First-principles data

## strontium diphosphate (space group C2/m)
HSE06+BSE results
binding energy of the lowest Q = 0 exciton: 0.964 eV
lowest bright exciton energy: 6.029 eV
n(589 nm) with excitonic effects: 1.695

## BiNS2F6 (space group Cmmm)
G0W0+BSE results
binding energy of the lowest Q = 0 exciton: 3.059 eV
lowest bright exciton energy: 4.542 eV

## thiophosphoryl trifluoride (space group Pmn21), at 8 GPa
HSE06+BSE results
binding energy of the lowest Q = 0 exciton: 1.812 eV
lowest bright exciton energy: 4.552 eV
n(589 nm) with excitonic effects: 1.762

## ZrSiO4 (space group I41/amd), +2% biaxial strain in the (110) plane
HSE06+BSE results
binding energy of the lowest Q = 0 exciton: 0.888 eV
lowest bright exciton energy: 5.790 eV
n(589 nm) with excitonic effects: 2.044
experiment: unstrained ZrSiO4 (zircon, I41/amd): refractive index = 1.95 (average)

## AlB2N3 (space group P63mc)
HSE06+BSE results
binding energy of the lowest Q = 0 exciton: 0.390 eV
lowest bright exciton energy: 6.249 eV
n(589 nm) with excitonic effects: 2.182

## C7H7FO4 (space group P-1)
HSE06+BSE results
binding energy of the lowest Q = 0 exciton: 1.642 eV
lowest bright exciton energy: 2.275 eV

## TlSbF6 (space group C2/m), -0.5% biaxial strain in the (001) plane
HSE06+BSE results
binding energy of the lowest Q = 0 exciton: 2.424 eV
lowest bright exciton energy: 3.568 eV
n(589 nm) with excitonic effects: 1.724

## Y2SeO6 (space group I-42m)
HSE06+BSE results
binding energy of the lowest Q = 0 exciton: 1.506 eV
lowest bright exciton energy: 5.197 eV
n(589 nm) with excitonic effects: 1.972

## SnS2O8 (space group C2/m)
HSE06+BSE results
binding energy of the lowest Q = 0 exciton: 1.455 eV
reflectance (589 nm): 7.439 %
index of refraction at 589 nm: 1.750

## KHCl2 (space group R-3m), on the lattice of KHBr2
HSE06+BSE results
binding energy of the lowest Q = 0 exciton: 1.702 eV
lowest bright exciton energy: 4.611 eV
n(589 nm) with excitonic effects: 1.599

## gurimite (barium orthovanadate), -0.75% uniaxial strain along [1-100]
HSE06+BSE results
binding energy of the lowest Q = 0 exciton: 1.957 eV
n(589 nm) with excitonic effects: 2.001

## Zr2SiGeO8 (space group I-4m2), -1% biaxial strain in the (110) plane
G0W0+BSE results
binding energy of the lowest Q = 0 exciton: 0.855 eV
lowest bright exciton energy: 6.705 eV
n(589 nm) with excitonic effects: 2.025

## zirconium trisulfide (space group P21/m), free-standing 2D crystal, 1 layer
HSE06+BSE results
binding energy of the lowest Q = 0 exciton: 0.590 eV
lowest bright exciton energy: 1.710 eV